Simulation summary

Task: estimate the GGA-PBEsol result for Ba2HfO6Zr (space group #123).
Answer: volume of the conventional unit cell 144.4 Å³ and number of atoms in the cell 10

Task: estimate the rVV10 result for Br3ClS4Zr2 (space group #1).
Answer: volume of the conventional unit cell 259.4 Å³ and number of formula units Z 1

Q: What does DFT-LDA give for Ga2GeTe4 (space group #160)?
A: The volume of the conventional unit cell (hexagonal axes) is 542.1 Å³ and the number of formula units Z is 3.

Q: What does r²SCAN give for CrCs2I6In (space group #225) (remark: not the ground state)?
A: The volume of the conventional unit cell is 1729 Å³ and the number of atoms in the cell is 40.